First-principles data

When Ti2NiPtCu2Al2 [P-4m2] is calculated with r²SCAN, the Ti 3d projected DOS at the Fermi level (states/eV per Ti atom) is 0.87, the Ni 3d projected DOS at the Fermi level (states/eV per Ni atom) is 0.32, the Pt 5d projected DOS at the Fermi level (states/eV per Pt atom) is 0.19, the Cu 3d projected DOS at the Fermi level (states/eV per Cu atom) is 0.16 and the Al 3p projected DOS at the Fermi level (states/eV per Al atom) is 0.22.
When F$_2$KTl [P2$_1$/m, No. 11] is calculated with r²SCAN, the electron mass parallel to the b-axis is 0.32 m₀, the electron effective mass m$_e$* along the c direction is 0.42 m₀ and the m$_e$* along a is 4.6 m₀.
When DyRh2B2 [I4/mmm, no. 139] is calculated with r²SCAN, the shear modulus is 100 GPa and the E-modulus is 239 GPa.
When Ge$_5$Se$_4$Te [C2/m, No. 12] is calculated with r²SCAN, the distance between the nearest germanium and selenium atoms is 2.69 Å and the distance between the nearest germanium and tellurium atoms is 2.91 Å.
When Nb$_2$Os$_3$Sn$_2$ [R3m, No. 160] is calculated with B3LYP+SOC, the cell volume per atom is 18 Å^3/atom.
We ran r2SCAN+U shifted to the HSE06 gap on Na5Mo2F13 [C2/m] and found that its principal refractive index at 589 nm (29° from a) is 1.52, its refractive index for 589 nm light polarised parallel to the b-axis is 1.53 and its refractive index at 36° from [001] at a wavelength of 589 nm is 1.54.
When Cu$_5$Pt [P$\bar{6}$2m, No. 189] is calculated with r²SCAN, the volumetric mass density is 11.61 g/cm³, the mean NN distance is 2.573 Å, the lattice parameter along the a axis is 4.478 Å, the unit cell dimension c is 4.223 Å and the average distance from the Cu site to its 12 nearest neighbors is 2.584 Å.
We ran r²SCAN on B$_4$PuRu [Cmmm, No. 65] and found that its principal EFG component V$_{zz}$ at the Ru site is 3.09 ×10²¹ V/m², its (V$_{xx}$ − V$_{yy}$)/V$_{zz}$ at the Ru site is 0.74, its magnitude of C$_Q$(Ru) is 34.3 MHz and its highest nuclear quadrupole resonance frequency of ruthenium is 9.48 MHz.
We ran r²SCAN on Sc5IrPt2In2 [P4/mbm] and found that its Sc 3d projected DOS at the Fermi level (states/eV per Sc atom) is 0.75, its Ir 5d projected DOS at the Fermi level (states/eV per Ir atom) is 0.50, its Pt 5d projected DOS at the Fermi level (states/eV per Pt atom) is 0.098, its In 5s projected DOS at the Fermi level (states/eV per In atom) is 0.062 and its In 5p projected DOS at the Fermi level (states/eV per In atom) is 0.31.
When AuCa$_2$In$_4$Li [Amm2, No. 38] is calculated with PET-OMat-S (machine-learned potential), the formation energy is -0.5 eV atom⁻¹.
When Ni$_{Mn}$ in theta-manganese mononitride (1 in 16) is calculated with r2SCAN+rVV10, the substitutional energy is 1.7 eV.
We ran PET-OMat-S (machine-learned potential) on N$_2$RuVZr [R3m, No. 160] and found that its formation energy is -0.8 eV atom⁻¹.
When Rb$_2$Se$_4$TmY [P2/m, No. 10] is calculated with r2SCAN+rVV10, the electron mass parallel to the b-axis is 0.48 m₀, the electron effective mass along a direction 4° from [100] is 0.50 m₀ and the electron mass 4° off the ab-plane normal is 0.70 m₀.
We ran HSE on Y$_{Al}$ in AlN glass (remark: this method failed its lab check in oxides; a learned potential made the glass; the carrier often lies away from the defect) and found that its standard deviation of the thermodynamic transition level ε(+1/0) with respect to the VBM, over sites is 0.10 eV and its standard deviation of the thermodynamic transition level ε(0/-1) with respect to the VBM, over sites is 0.29 eV.
We ran r²SCAN on Hf$_3$Ir$_8$Mg$_4$Sc [Pm$\bar{3}$m, No. 221] and found that its ρ(300 K) is 5 micro-ohm cm.
When In3GaSeS3 [Pm] (-2% biaxial strain in the (001) plane) is calculated with GGA-PBEsol (remark: doubtful: it relaxed to a cell whose proportions differ from the given one's by over 8%), the total energy per atom referenced to zero strain is 3.772 meV per atom and the average in-plane stress (tensile positive) is -1.368 GPa.
We ran r2SCAN+rVV10 on AlBa$_2$Se$_4$ [P2$_1$/c, No. 14] and found that its energy above the convex hull is 0.0 meV per atom, its cohesive energy per atom is 4.53 eV atom⁻¹ and its volumetric mass density is 4.83 g/cm³.
We ran r²SCAN on Ca4ZrNb3N8 [R-3m] and found that its distance between the nearest niobium and nitrogen atoms is 2.18 Å, its distance between the nearest zirconium and nitrogen atoms is 2.23 Å and its distance between the nearest calcium and nitrogen atoms is 2.41 Å.
We ran PBE0 on the (Ti$_{Hf}$ + Y$_{Zr}$) complex in HfZrO$_4$ (HZO) [Pc, No. 7] (an ordered alloy) (remark: the host may rearrange around Ti_Hf–Y_Zr(+1)) and found that its pair binding energy (Ti$_{Hf}^{+}$ + Y$_{Zr}^{0}$ → (Ti$_{Hf}$–Y$_{Zr}$)$^{+}$, positive if bound) is 0.36 eV.
When the (100) surface plane of BiCsKLiO$_3$ [P2$_1$/m, No. 11] is calculated with r²SCAN, the valence band maximum below the vacuum level is 3.9 eV.
We ran r2SCAN+rVV10 on C$_9$H$_8$BrN$_3$O [P$\bar{1}$, No. 2] and found that its principal EFG component V$_{zz}$ at the O site is -18.1 ×10²¹ V/m², its (V$_{xx}$ − V$_{yy}$)/V$_{zz}$ at the O site is 0.27, its magnitude of C$_Q$(O) is 11.2 MHz, its highest nuclear quadrupole resonance frequency of oxygen is 3.32 MHz, its principal EFG component V$_{zz}$ at the Br site is 73.9 ×10²¹ V/m² and its (V$_{xx}$ − V$_{yy}$)/V$_{zz}$ at the Br site is 0.11.
When the (112) surface plane of FeGa$_2$Rh$_4$Y [P4/mmm, No. 123] (terminated by 2 Rh, with YFeGa$_2$ beneath) is calculated with r²SCAN, the sphere-integrated magnetic moment of the topmost rhodium atoms is 0.20 μ_B and the sphere-integrated magnetic moment of the topmost iron atoms is 3.42 μ_B.
When BaIrSb [P2$_1$3, No. 198] is calculated with r2SCAN+rVV10, the ε$_2$^inter(0.5 eV) is 17, the ε$_2$^inter(0.75 eV) is 21, the ε$_2$^inter(1 eV) is 21, the ε$_2$^inter(1.25 eV) is 21, the ε$_2$^inter(1.5 eV) is 17 and the ε$_2$^inter(2 eV) is 16.
When IrNbNiPt [Pmmm, No. 47] is calculated with AM05, the wavenumber of the lowest-lying optical phonon at the Brillouin zone centre (negative if imaginary) is 82.80 1/cm.
We ran r²SCAN on CuZn2GaSe4 [R3m] and found that its vibrational Helmholtz energy A$_{vib}$ at 50 K is 25 meV per atom, its vibrational Helmholtz energy A$_{vib}$ at 100 K is 20 meV per atom, its vibrational Helmholtz energy A$_{vib}$ at 200 K is -4 meV per atom, its vibrational Helmholtz energy A$_{vib}$ at 298 K is -39 meV per atom, its vibrational Helmholtz energy A$_{vib}$ at 600 K is -190 meV per atom and its vibrational Helmholtz energy A$_{vib}$ at 1000 K is -450 meV per atom.
We ran r²SCAN on Ce$_2$Cu$_5$Zn$_2$ [R$\bar{3}$m, No. 166] and found that its average partial charge on cerium by Bader partitioning is 1.25 e, its average partial charge on copper by Bader partitioning is -0.40 e and its average partial charge on zinc by Bader partitioning is -0.26 e.
When GaLuMgO$_4$ [R3m, No. 160] is calculated with r²SCAN, the shear modulus is 73 GPa and the E-modulus is 191 GPa.
When C$_6$H$_{10}$Cl$_2$N$_2$ [P$\bar{1}$, No. 2] is calculated with r2SCAN+rVV10, the C 2p orbital occupancy per atom is 2.8, the centre of gravity of the occupied C 2p states with respect to the top of the valence band is -5.09 eV, the H 1s orbital occupancy per atom is 0.6, the centre of gravity of the occupied H 1s states with respect to the top of the valence band is -6.09 eV, the N 2p orbital occupancy per atom is 3.7 and the centre of gravity of the occupied N 2p states with respect to the top of the valence band is -6.92 eV.
When BrI$_3$Pt [Cc, No. 9] is calculated with r2SCAN+rVV10, the formation energy is -0.2 eV atom⁻¹.
When B$_4$Cr$_3$W$_3$ [Amm2, No. 38] is calculated with r²SCAN, the free-carrier plasma frequency is 3.13 eV, the RMS Fermi velocity is 3.15 ×10⁵ m/s, the resistivity–mean free path product (ρλ) is 17.1 ×10⁻¹⁶ Ω m², the ω$_p$,min is 2.92 eV, the largest principal plasma frequency is 3.35 eV and the ρ$_{0λ}$ along the best axis is 13.5 ×10⁻¹⁶ Ω m².
We ran GGA-PBEsol on YNi4Sn [Cmmm] and found that its wavenumber of the lowest-lying optical phonon at the Brillouin zone centre (negative if imaginary) is 84.68 1/cm.
We ran r²SCAN on ScGeSbO6 [P42nm] and found that its average frequency weighted by the Sc partial VDOS is 298 1/cm, its average frequency weighted by the Ge partial VDOS is 267 1/cm, its average frequency weighted by the Sb partial VDOS is 240 1/cm and its average frequency weighted by the O partial VDOS is 480 1/cm.